DFT results

compound & symmetry & method & stiffness coefficient c$_{11}$ [GPa] & stiffness coefficient c$_{12}$ [GPa] & stiffness coefficient c$_{13}$ [GPa] & stiffness coefficient c$_{22}$ [GPa] & stiffness coefficient c$_{23}$ [GPa] & stiffness coefficient c$_{33}$ [GPa] \\
\hline
In$_{2}$PtMg & Cmcm & r2SCAN & 91.6 & 76.4 & 86.4 & 126 & 72.6 & 115 \\